Q: What does PET-MAD-S 1.6 (machine-learned potential) give for Hg₇S₆Te (R3̄m)?
A: The unit cell volume (hexagonal axes, 42 atoms) is 932.1 Å³.

Task: estimate the MACE-MPA-0 (machine-learned potential) result for Pb₂ZnSSe₂ (Cm).
Answer: unit cell volume 348.7 Å³ and number of formula units Z 2

Task: estimate the PBEsol result for NbRhSb (Pnma).
Answer: conventional cell volume (12 atoms) 208.3 Å³

Q: What does PET-MAD-S 1.6 (machine-learned potential) give for TiRh₂In (P4/mmm) (remark: doubtful: it relaxed to a cell whose proportions differ from the given one's by over 8%)?
A: The cell volume (4 atoms) is 63.21 Å³.

Task: estimate the r²SCAN+rVV10 result for IrIn₃₁Sb₃₂ (C2).
Answer: volume of the conventional unit cell 4401 Å³, number of atoms in the cell 128 and volume per atom 34.38 Å³

Q: What does r2SCAN give for ZrTaC₂ (R3̄m)?
A: The cell volume V (hexagonal axes) is 143.8 Å³, the number of formula units Z is 3 and the volume per atom is 11.98 Å³.

Q: What does HSE06 give for Hf₂TiAlC₄ (Pmmm)?
A: The unit cell volume (Z = 1) is 91.06 Å³.

Q: What does SevenNet-0 (machine-learned potential) give for Rb₄MgP₂ (R3̄m)?
A: The volume of the unit cell (hexagonal axes, Z = 3) is 889.5 Å³.

Q: What does r2SCAN give for BaPa2O6 (I4/mmm)?
A: The volume of the unit cell (Z = 2) is 261.0 Å³.

Task: estimate the r2SCAN result for Cr (Pm-3n).
Answer: unit-cell volume 91.68 Å³ and number of atoms in the cell 8

Q: What does r²SCAN+rVV10 give for Ge₅O₈(OH)₄ (P1̄)?
A: The unit cell volume is 173.5 Å³, the number of atoms in the cell is 21 and the volume per atom is 8.260 Å³.

Task: estimate the r²SCAN+rVV10 result for KNa₂Ni₂N₂ (Immm).
Answer: cell volume (Z = 2) 244.2 Å³

Task: estimate the PBEsol result for Li₈Cu (I4/mmm).
Answer: cell volume (18 atoms) 312.6 Å³

Task: estimate the HSEsol result for Sc₉Hf₂Zr (Immm).
Answer: unit-cell volume (24 atoms) 564.8 Å³

Q: What does HSE06 give for Au8Sn3 (C2/m)?
A: The unit-cell volume is 430.0 Å³ and the number of atoms in the cell is 22.

Task: estimate the PBEsol result for HfZrIr₂W₂ (Imm2).
Answer: conventional cell volume 205.8 Å³, number of atoms in the cell 12 and volume per atom 17.15 Å³